Computed values

r2SCAN+rVV10 run on monoclinic AgPtTe₄ [P2/m] finished: C11 = 76.7 GPa, C12 = 45.0 GPa, C13 = 28.0 GPa, C22 = 127 GPa, C23 = 26.7 GPa, C33 = 72.6 GPa
r2SCAN meta-GGA run on tetragonal ZrTiSnO₆ [P4₂nm] finished: C11 = 271 GPa, C12 = 184 GPa, C13 = 156 GPa, C33 = 450 GPa, C44 = 102 GPa, C66 = 211 GPa
r2SCAN meta-GGA run on HfZr2Ga9 [P4/mmm] finished: C11 = 148 GPa, C12 = 82.0 GPa, C13 = 84.5 GPa, C33 = 143 GPa, C44 = 39.0 GPa, C66 = 40.9 GPa
r2SCAN+rVV10 run on orthorhombic carbon [Fmmm] (remark: elastically unstable) finished: C44 = -3.2 GPa, C55 = 8.8 GPa, C66 = 454 GPa
r2SCAN meta-GGA run on monoclinic Ag₃InF₇ [Cm] finished: C46 = -5.1 GPa
r2SCAN+U run on Ba2Co(BO3)2 [C2/m] finished: C46 = 7.5 GPa
r2SCAN+rVV10 run on orthorhombic CuInZrTeSe₂ [Cmcm] (remark: elastically unstable) finished: C44 = -9.0 GPa, C55 = 27.9 GPa, C66 = 26.1 GPa
r2SCAN+rVV10 and r2SCAN run on ZnIn2Se4 [I-4] finished: C16 = 0.5 GPa
r2SCAN+U+rVV10 run on triclinic NiRe₂O₈·4H₂O [P1̄] finished: C44 = 17.5 GPa, C55 = 13.1 GPa, C66 = 21.7 GPa, C14 = -2.5 GPa, C15 = 2.1 GPa, C16 = -8.6 GPa
r2SCAN meta-GGA run on monoclinic Ca₃In₄Al₂ [C2/m] finished: C11 = 85.4 GPa, C12 = 28.8 GPa, C13 = 17.4 GPa, C22 = 105 GPa, C23 = 29.3 GPa, C33 = 80.4 GPa
r2SCAN meta-GGA run on monoclinic CsZn₄(BO₃)₃ [P2/c] finished: C11 = 88.7 GPa, C12 = 51.4 GPa, C13 = 68.0 GPa, C22 = 170 GPa, C23 = 63.8 GPa, C33 = 104 GPa
r2SCAN meta-GGA run on monoclinic NiIr [C2/m] finished: C46 = -29.7 GPa
r2SCAN meta-GGA run on EuBO3 [P-1] finished: C45 = 0.5 GPa, C46 = -3.4 GPa, C56 = -8.7 GPa
r2SCAN+rVV10 run on monoclinic BaAuSbTe₃ [P2₁/m] finished: C44 = 19.3 GPa, C55 = 15.9 GPa, C66 = 34.0 GPa, C15 = -3.8 GPa, C25 = -1.2 GPa, C35 = 1.1 GPa
r2SCAN meta-GGA run on Ba2CaPt7Al2 [R-3m] finished: C11 = 192 GPa, C12 = 82.6 GPa, C13 = 82.5 GPa, C33 = 169 GPa, C44 = 38.7 GPa, C14 = 8.6 GPa
r2SCAN meta-GGA run on tetragonal TaNb₄Ga₃ [I4/mcm] finished: C11 = 349 GPa, C12 = 101 GPa, C13 = 101 GPa, C33 = 307 GPa, C44 = 60.2 GPa, C66 = 117 GPa